Simulation summary

Formula & Symmetry & Functional & Result \\
\hline
TeO3 & Fd-3m & r2SCAN & conventional cell volume (64 atoms) 1000 Å³ \\
PtNiCuAl3 & P3m1 & LDA & unit-cell volume 76.06 Å³; number of atoms in the cell 6; volume per atom 12.68 Å³ \\
Cs$_{2}$SiAsP & C2/m & r²SCAN+rVV10 & unit-cell volume (20 atoms) 670.8 Å³ \\
hP12-WB2 & P63/mmc & r²SCAN+rVV10 & unit cell volume 109.1 Å³; number of atoms in the cell 12 \\
MgZn$_{2}$S$_{3}$ & P3m1 & PBE & volume of the unit cell 126.7 Å³; number of formula units Z 1; volume per atom 21.12 Å³ \\
fcc Li & - & LDA & unit-cell volume (4 atoms) 76.59 Å³ \\
Pb$_{3}$Sn$_{2}$HgSe$_{6}$ & C2/m & HSE12 & cell volume (24 atoms) 673.0 Å³ \\
Sr3YNi2O8 & Amm2 & r²SCAN+U & cell volume V (28 atoms) 347.2 Å³ \\
K2CdSiTe4 & Fmm2 & HSE06 & volume of the unit cell (96 atoms) 3244 Å³ \\
Ca$_{2}$MgCu$_{6}$ & P$\bar{3}$m1 & r2SCAN & cell volume V (Z = 1) 154.4 Å³ \\
MgCo$_{6}$Si$_{4}$Ge$_{2}$ & P3m1 & r2SCAN & volume of the conventional unit cell (Z = 1) 155.8 Å³; volume per atom 11.98 Å³ \\
Hg2Be3Se3Te2 & Cm & r2SCAN & cell volume V (Z = 2) 474.3 Å³ \\
NiPtAu2Ag4 & Pm & r2SCAN & unit cell volume (8 atoms) 129.6 Å³ \\
Er$_{2}$NiBi$_{2}$ & P$\bar{4}$m2 & r2SCAN & cell volume V 127.5 Å³; number of atoms in the cell 5; volume per atom 25.50 Å³ \\
BaAg2Ga & R-3m & PBE & volume of the conventional unit cell (hexagonal axes, Z = 3) 328.4 Å³ \\
GaAlTeS$_{2}$ & Cmc2$_{1}$ & LDA & unit-cell volume (Z = 4) 440.8 Å³ \\
K$_{3}$H$_{2}$F & P$\bar{3}$m1 & vdW-DF-cx & unit cell volume (6 atoms) 127.7 Å³; volume per atom 21.29 Å³ \\
TiNb$_{2}$CN$_{2}$ & P3m1 & r2SCAN & unit cell volume 63.18 Å³; number of atoms in the cell 6; volume per atom 10.53 Å³ \\
WO(PO$_{4}$) & Pnma & r²SCAN+rVV10 & unit-cell volume (Z = 4) 392.8 Å³; volume per atom 14.03 Å³ \\
Ga$_{3}$Al$_{2}$As$_{4}$Sb & Cm & HISS & volume of the conventional unit cell 473.3 Å³; number of atoms in the cell 20; volume per atom 23.66 Å³ \\
Na2CaLaV4O10F2 & Pm & r2SCAN & cell volume V (20 atoms) 221.6 Å³ \\
LiCu$_{3}$TiS$_{4}$ & P$\bar{4}$3m & MS2 & unit cell volume (Z = 1) 162.4 Å³ \\
KNaB$_{2}$C$_{2}$N$_{2}$H$_{6}$ & P$\bar{3}$m1 & HSE06 & unit cell volume (14 atoms) 194.2 Å³ \\
Na3HfNbSi3O12 & Cc & HSE06 & volume of the unit cell 1050 Å³; number of formula units Z 4 \\